La$_3$Zn$_4$In$_4$ (Immm) was studied in r²SCAN, where its number of electrons in occupied 5s states per In atom equals 1.2, its centre of gravity of the occupied In 5s states with respect to the Fermi energy equals -5.75 eV, its number of electrons in occupied 5p states per In atom equals 2.5 and its centre of gravity of the occupied In 5p states with respect to the Fermi energy equals -2.50 eV.
NdMoReO$_8$ (P2$_1$/c) was studied in r²SCAN, where its number of electrons in occupied 5d states per Nd atom equals 1.1, its occupied Nd 5d band center relative to the valence band maximum equals -2.85 eV, its number of electrons in occupied 4d states per Mo atom equals 3.4, its occupied Mo 4d band center relative to the valence band maximum equals -3.29 eV, its number of electrons in occupied 5d states per Re atom equals 3.8 and its occupied Re 5d band center relative to the valence band maximum equals -4.73 eV.
Within r²SCAN, Rb2GdF6 (P-62m) is found to have a number of electrons in occupied 2p states per F atom of 5.6 and a centre of gravity of the occupied F 2p states with respect to the Fermi energy of -1.26 eV.
Within r²SCAN, PdSi$_2$P$_3$ (Imm2) is found to have a number of electrons in occupied 4d states per Pd atom of 9.2, a centre of gravity of the occupied Pd 4d states with respect to the Fermi energy of -3.43 eV, a number of electrons in occupied 3p states per Si atom of 2.4, a number of electrons in occupied 3p states per P atom of 3.7 and a centre of gravity of the occupied P 3p states with respect to the Fermi energy of -4.50 eV.
Within r²SCAN, KGaGeO4 (P31c) is found to have a number of electrons in occupied 4s states per Ge atom of 0.5, an occupied Ge 4s band center relative to the valence band maximum of -6.69 eV, a number of electrons in occupied 4p states per Ge atom of 1.0, an occupied Ge 4p band center relative to the valence band maximum of -3.42 eV, a number of electrons in occupied 2p states per O atom of 5.0 and an occupied O 2p band center relative to the valence band maximum of -1.71 eV.
Within r²SCAN+rVV10, C$_{10}$H$_6$N$_2$O$_4$S (P-1) is found to have a number of electrons in occupied 2p states per N atom of 2.7, an occupied N 2p band center relative to the valence band maximum of -6.98 eV, a number of electrons in occupied 3p states per S atom of 3.9 and an occupied S 3p band center relative to the valence band maximum of -3.50 eV.
Within r²SCAN, MgPt$_6$Sb (P4/mmm) is found to have a number of electrons in occupied 5d states per Pt atom of 9.1, a centre of gravity of the occupied Pt 5d states with respect to the Fermi energy of -3.40 eV, a number of electrons in occupied 5s states per Sb atom of 1.7, a centre of gravity of the occupied Sb 5s states with respect to the Fermi energy of -10.19 eV, a number of electrons in occupied 5p states per Sb atom of 3.0 and a centre of gravity of the occupied Sb 5p states with respect to the Fermi energy of -5.92 eV.
Within r²SCAN, ZrCoIrSn (F-43m) is found to have a number of electrons in occupied 4d states per Zr atom of 3.2, a centre of gravity of the occupied Zr 4d states with respect to the Fermi energy of -3.20 eV, a number of electrons in occupied 3d states per Co atom of 7.8, a centre of gravity of the occupied Co 3d states with respect to the Fermi energy of -2.55 eV, a number of electrons in occupied 5d states per Ir atom of 8.1 and a centre of gravity of the occupied Ir 5d states with respect to the Fermi energy of -3.44 eV.
Cs2TiOF4 (Cmcm) was studied in r²SCAN, where its number of electrons in occupied 2p states per F atom equals 5.7 and its occupied F 2p band center relative to the valence band maximum equals -2.22 eV.
Within r²SCAN, Rb2KGa3F12 (R-3m) is found to have a number of electrons in occupied 4p states per Rb atom of 6.0, an occupied Rb 4p band center relative to the valence band maximum of -6.55 eV, a number of electrons in occupied 3p states per K atom of 6.0, an occupied K 3p band center relative to the valence band maximum of -8.76 eV, a number of electrons in occupied 4s states per Ga atom of 0.4 and an occupied Ga 4s band center relative to the valence band maximum of -4.97 eV.
Within r²SCAN, Pd$_5$Pt$_4$Si$_4$ (I4/m) is found to have a number of electrons in occupied 4d states per Pd atom of 9.3, a centre of gravity of the occupied Pd 4d states with respect to the Fermi energy of -3.49 eV, a number of electrons in occupied 5d states per Pt atom of 9.0, a centre of gravity of the occupied Pt 5d states with respect to the Fermi energy of -4.07 eV, a number of electrons in occupied 3p states per Si atom of 2.7 and a centre of gravity of the occupied Si 3p states with respect to the Fermi energy of -5.01 eV.
Within r²SCAN, La$_2$Pd$_2$Pt$_6$Sb (Amm2) is found to have a number of electrons in occupied 5d states per Pt atom of 9.0, a centre of gravity of the occupied Pt 5d states with respect to the Fermi energy of -3.21 eV, a number of electrons in occupied 5s states per Sb atom of 1.5, a centre of gravity of the occupied Sb 5s states with respect to the Fermi energy of -10.67 eV, a number of electrons in occupied 5p states per Sb atom of 3.3 and a centre of gravity of the occupied Sb 5p states with respect to the Fermi energy of -4.38 eV.
Within r²SCAN, GeP$_2$ (Pa-3) is found to have a number of electrons in occupied 4s states per Ge atom of 1.4, a centre of gravity of the occupied Ge 4s states with respect to the Fermi energy of -9.21 eV, a number of electrons in occupied 4p states per Ge atom of 2.4, a centre of gravity of the occupied Ge 4p states with respect to the Fermi energy of -5.49 eV, a number of electrons in occupied 3p states per P atom of 3.5 and a centre of gravity of the occupied P 3p states with respect to the Fermi energy of -4.05 eV.
Sc$_4$Rh$_5$In (P4/mmm) was studied in r²SCAN, where its number of electrons in occupied 5p states per In atom equals 2.1 and its centre of gravity of the occupied In 5p states with respect to the Fermi energy equals -3.81 eV.
Within r²SCAN+rVV10, Na2DyBiSe4 (P2/m) is found to have a number of electrons in occupied 5d states per Dy atom of 1.8, a number of electrons in occupied 6s states per Bi atom of 2.0, an occupied Bi 6s band center relative to the valence band maximum of -9.85 eV, a number of electrons in occupied 6p states per Bi atom of 2.2, a number of electrons in occupied 4p states per Se atom of 4.8 and an occupied Se 4p band center relative to the valence band maximum of -1.82 eV.
RbKTl$_2$I$_8$ (I-4) was studied in r²SCAN+rVV10, where its number of electrons in occupied 4p states per Rb atom equals 6.0, its occupied Rb 4p band center relative to the valence band maximum equals -9.82 eV, its number of electrons in occupied 3p states per K atom equals 6.0, its occupied K 3p band center relative to the valence band maximum equals -12.91 eV, its number of electrons in occupied 6s states per Tl atom equals 1.3 and its occupied Tl 6s band center relative to the valence band maximum equals -6.04 eV.